DFT results

Q: What does HSE06 give for B on Si's site next to F on O's site in HfSiO4 (I41/amd)?
A: The metastable (0/-) charge transition level above the VBM is 7.08 eV, the metastable (0/-) charge transition level below the CBM is 0.16 eV, the metastable (-/2-) charge transition level above the VBM is 5.92 eV and the metastable (-/2-) charge transition level below the CBM is 1.32 eV.

Task: estimate the HSE06 result for Al on Si's site next to interstitial O in β-Si3N4 (P63/m).
Answer: metastable (-/2-) charge transition level above the VBM 3.32 eV and metastable (-/2-) charge transition level below the CBM 2.46 eV